Computed values

According to r2SCAN, tetragonal La2Ni3GaSi4 [P-4m2] has a reflectivity (450 nm) of 47 %, a reflectivity (550 nm) of 46 %, a reflectivity (633 nm) of 48 % and a reflectivity (650 nm) of 49 %.